ordered Hf₀.₅Ti₀.₅Te₂ in P2/m, monoclinic (at 1.5 gigapascals) was studied in rVV10, where its minimum optical phonon frequency ω_min at the Γ point (imaginary modes negative) equals 69.85 1/cm.
Within DFT (PBEsol), Ga2 Mg1 Se4 in P-42m, tetragonal is found to have a minimum optical phonon frequency ω_min at the Γ point (imaginary modes negative) of 74.34 1/cm.
Within hybrid DFT (HSE06), ordered Cs₀.₅K₀.₅NaTe in P4mm, tetragonal (+1.2% equibiaxial strain in (110)) is found to have a minimum optical phonon frequency ω_min at the Γ point (imaginary modes negative) of 47.67 1/cm.
Within rev-vdW-DF2, LaIrZn in P-6m2 (+2.4% uniaxial strain along [1-100], other dimensions held) is found to have a minimum optical phonon frequency ω_min at the Γ point (imaginary modes negative) of 62.47 1/cm.